[r2SCAN+U shifted to the HSE06 gap] FeMg₂BiO₆ in R3: theoretical onset above band gap = 0.46 eV, onset of direct absorption at 10 per μm = 3.25 eV, direct absorption at 589 nm = 0.00 per μm, efficiency of an ideal solar cell 0.5 μm thick by direct absorption = 4.4 %
[HSE06] monoclinic ZrO₂ in P2₁/c, O interstitial paired with Zr-site Nb (Oᵢ–Nb(Zr)) (remark: Nb_Zr–O_i(+1) is lower with its parts further apart): net spin moment (charge +1) = 0 μB